Computed values

DFT-r2SCAN run on TiVW4 in P4/mmm finished: phonon-limited resistivity at 300 K along the best direction = 8.15 μΩ cm, ratio of the highest to the lowest resistivity by direction = 1.77, phonon-limited resistivity at 77 K by Ziman's formula in r2SCAN = 1.19 μΩ cm, rise of the phonon-limited resistivity with temperature at 300 K in r2SCAN = 0.38 % per K, Drude lifetime of the electrons at 300 K in r2SCAN = 13.2 fs, plasma energy in r2SCAN = 6.23 eV
DFT-PBEsol run on Co2HfSi2 in #139 finished: phonon-limited resistivity at 300 K along the best direction = 7.73 μΩ cm, ratio of the highest to the lowest resistivity by direction = 2.43, resistivity at 300 K of a square wire 8 nm wide = 15.7 μΩ cm
DFT-PBEsol run on Li2IrAl in F-43m finished: phonon-limited resistivity at 300 K along the best direction = 6.28 μΩ cm, ratio of the highest to the lowest resistivity by direction = 1.00, phonon-limited resistivity at 77 K by Ziman's formula = 0.91 μΩ cm, rise of the phonon-limited resistivity with temperature at 300 K = 0.39 % per K, Drude lifetime of the electrons at 300 K = 18.3 fs, plasma energy in PBEsol = 6.52 eV
DFT-r2SCAN run on TaN in P-62m finished: phonon-limited resistivity at 300 K along the best direction = 11.36 μΩ cm
DFT-PBEsol run on MgLi5Si2 in #115 finished: phonon-limited resistivity at 300 K along the best direction = 15.23 μΩ cm, ratio of the highest to the lowest resistivity by direction = 1.00, phonon-limited resistivity at 77 K by Ziman's formula = 1.50 μΩ cm, rise of the phonon-limited resistivity with temperature at 300 K = 0.411 % per K, Drude lifetime of the electrons at 300 K = 16.4 fs, plasma energy in PBEsol = 4.43 eV
DFT-PBEsol run on Sc2ON in #123 finished: phonon-limited resistivity at 300 K along the best direction = 10.41 μΩ cm, ratio of the highest to the lowest resistivity by direction = 1.11, phonon-limited resistivity at 77 K by Ziman's formula = 0.37 μΩ cm, rise of the phonon-limited resistivity with temperature at 300 K = 0.49 % per K, Drude lifetime of the electrons at 300 K = 12.6 fs, plasma energy in PBEsol = 5.90 eV
DFT-PBEsol run on 211 MAX phase AlTa2C finished: phonon-limited resistivity at 300 K along the best direction = 9.56 μΩ cm, ratio of the highest to the lowest resistivity by direction = 5.08, phonon-limited resistivity at 77 K by Ziman's formula = 1.70 μΩ cm, rise of the phonon-limited resistivity with temperature at 300 K = 0.41 % per K, Drude lifetime of the electrons at 300 K = 15.3 fs, plasma energy in PBEsol = 4.95 eV
DFT-PBEsol run on Al2CuNiSi2 in #115 finished: phonon-limited resistivity at 300 K along the best direction = 5.42 μΩ cm, ratio of the highest to the lowest resistivity by direction = 1.04, phonon-limited resistivity at 77 K by Ziman's formula = 0.47 μΩ cm, rise of the phonon-limited resistivity with temperature at 300 K = 0.41 % per K, Drude lifetime of the electrons at 300 K = 24.7 fs, plasma energy in PBEsol = 6.01 eV
DFT-PBEsol run on Ti2CaN3 in #164 finished: phonon-limited resistivity at 300 K along the best direction = 42.74 μΩ cm, ratio of the highest to the lowest resistivity by direction = 1.92, phonon-limited resistivity at 77 K by Ziman's formula = 3.86 μΩ cm, rise of the phonon-limited resistivity with temperature at 300 K = 0.44 % per K, Drude lifetime of the electrons at 300 K = 6.0 fs, plasma energy in PBEsol = 4.01 eV
DFT-PBEsol run on ThLiH4 in #123 finished: phonon-limited resistivity at 300 K along the best direction = 28.31 μΩ cm, ratio of the highest to the lowest resistivity by direction = 1.82, phonon-limited resistivity at 77 K by Ziman's formula = 5.68 μΩ cm, rise of the phonon-limited resistivity with temperature at 300 K = 0.42 % per K, Drude lifetime of the electrons at 300 K = 9.6 fs, plasma energy in PBEsol = 3.90 eV
DFT-PBEsol run on In4YbLa in #187 finished: phonon-limited resistivity at 300 K along the best direction = 39.24 μΩ cm, ratio of the highest to the lowest resistivity by direction = 3.20, phonon-limited resistivity at 77 K by Ziman's formula = 11.69 μΩ cm, rise of the phonon-limited resistivity with temperature at 300 K = 0.34 % per K, Drude lifetime of the electrons at 300 K = 9.2 fs, plasma energy in PBEsol = 3.23 eV
DFT-r2SCAN run on CuMgGe in #129 finished: phonon-limited resistivity at 300 K along the best direction = 7.67 μΩ cm, ratio of the highest to the lowest resistivity by direction = 1.77, phonon-limited resistivity at 77 K by Ziman's formula in r2SCAN = 1.36 μΩ cm, rise of the phonon-limited resistivity with temperature at 300 K in r2SCAN = 0.36 % per K, Drude lifetime of the electrons at 300 K in r2SCAN = 15.2 fs, plasma energy in r2SCAN = 6.00 eV